Calculated properties

DFT (PBEsol) predicts that NbV3B4 [Cm] has a unit cell volume of 152.7 Å³ and a number of atoms in the cell of 16.

MACE-MPA-0 (machine-learned potential) predicts that HfNbN2 [P4/mmm] has a unit cell volume of 45.40 Å³ and a number of atoms in the cell of 4.